DFT-r2SCAN predicts that In3Te2 in R-3m has a total magnetic moment of 0.00 μB/formula unit.
DFT-HSE06 gives Sr2La2Mg2TaSbO12 in R3 a total magnetic moment of 0.00 μB/formula unit.
r2SCAN+rVV10 predicts that Cu2ZnGaSi2P3S3 in P2 has a total magnetic moment of 0.00 μB/formula unit.
DFT-PBE gives CsLaTe4 in P4/nbm a total magnetic moment of 0.00 μB/formula unit.
DFT-r2SCAN gives LiLa4AlTiO10 in Cmc2_1 a total magnetic moment of 0.00 μB/formula unit.
PBE0 predicts that double perovskite Sr2ZnWO6 in P2_1/c has a total magnetic moment of 0.00 μB/formula unit.
DFT-r2SCAN gives LiPdAl2 in Fm-3m a total magnetic moment of 0.00 μB/formula unit.
DFT-r2SCAN gives scheelite-type EuMoO4 a total magnetic moment of 7.00 μB/formula unit.